With r²SCAN+rVV10 with HSE06 band edges, we obtain for anti-ThCr2Si2-type Gd2BiO2 (101) on cubic Y2O3 (110) (remark: this method failed a lab check: a barrier's change between two metals on one substrate; 4f levels left out) an electron injection barrier of 2.11 eV and a hole injection barrier of 3.57 eV.
With r2SCAN, we obtain for LaNi4Zn (F-43m) a R(450 nm) of 45 %, a R(550 nm) of 59 %, a R(633 nm) of 63 % and a R(650 nm) of 63 %.
With r2SCAN, we obtain for tau-boride Ni20AlB14(1 1 1) surface (outermost layer B, subsurface 3 Ni) a surface energy σ of 2.15 J/m^2.
With r²SCAN with HSE06 band edges, we obtain for N on O's site in Mg2CdO3 (P-3m1) (site 2d at 1/3 2/3 0.81) a number of unpaired electrons per defect of charge +1 of 2, a number of unpaired electrons per defect of charge 0 of 1 and a number of unpaired electrons per defect of charge -1 of 0.00.
With DD-RSH-CAM, we obtain for C on O's site in scheelite-type BaMoO4 (I41/a) (remark: further charges may be stable) an E(4+/2+) - E_VBM of 4.02 eV, an E_CBM - E(4+/2+) of 3.43 eV, an E(2+/+) - E_VBM of 4.36 eV, an E_CBM - E(2+/+) of 3.08 eV, an E(+/0) - E_VBM of 5.07 eV and an E_CBM - E(+/0) of 2.38 eV.
With r2SCAN, we obtain for rhombohedral RbPt2S3 (R-3m) a bulk modulus divided by modulus of rigidity of 2.12, a v_l of 3.02 km/s, a transverse speed of sound of 1.62 km/s, a v_m of 1.81 km/s, a Debye temperature of 186 K and a theoretical minimum κ_L of 0.41 W/m·K.
With r²SCAN+U, we obtain for trigonal Ba3Fe2TiO9 (P-3m1) a stiffness matrix element C11 of 248 GPa, a stiffness matrix element C12 of 90.3 GPa, a stiffness matrix element C13 of 71.2 GPa, a stiffness matrix element C33 of 279 GPa, a stiffness matrix element C44 of 59.9 GPa and a stiffness matrix element C14 of -6.6 GPa.
Calculations on monoclinic NaNi(SO4)F·2H2O (P21/m) with r²SCAN+U yield a stiffness matrix element C11 of 83.6 GPa, a stiffness matrix element C12 of 36.4 GPa, a stiffness matrix element C13 of 31.3 GPa, a stiffness matrix element C22 of 106 GPa, a stiffness matrix element C23 of 33.5 GPa and a stiffness matrix element C33 of 84.7 GPa.
Calculations on tetragonal MgHfAuIn (P4mm) with r2SCAN yield a theoretical E_gap of 0.00 eV.
Calculations on triclinic La2MnCrO6 (P-1) with r²SCAN+U yield a modulus of elasticity in shear of 82.7 GPa, a Young's modulus of elasticity of 213 GPa, a ν of 0.29, a D_calc of 6.64 g/cc, a B of 165 GPa and a universal elastic anisotropy (A_U) of 0.14.
Calculations on orthorhombic Ba2MgSbAs (Cmc21) (at 300 kelvin) with r²SCAN+rVV10 yield an a-axis phonon thermal conductivity κ_ph of 1.8 W/m·K, a κ_ph ∥ b of 0.90 W/m·K and a κ_ph ∥ c of 1.5 W/m·K.
Calculations on Mn and S on each other's sites in orthorhombic MnS2 (Pnnm) (charge: 0) with r2SCAN (remark: ends as another defect, in which an exchanged atom lies far from the site that it was given) yield a swap energy ΔE_swap for two nearby atoms of 1.92 eV.